- AlTaO4 [C2/m], (001)-oriented surface: band alignment in G0W0 (on r2SCAN's bands) surface ionisation energy by G0W0 8.95 eV, surface electron affinity by G0W0 at the most stable face 2.19 eV
- hollandite TiO2 [I4/m]: hybrid DFT (HSE06) magnetic moment 0.00 μB/atom
- CaUSi2O7 [C2]: r2SCAN+U electron effective mass 8.80 m_e
- Ag2FeF6 [C2/m]: r2SCAN+U mean Bader basin volume (Ag) 16.5 Å³, mean Bader basin volume (Fe) 7.2 Å³, mean Bader basin volume (F) 13.8 Å³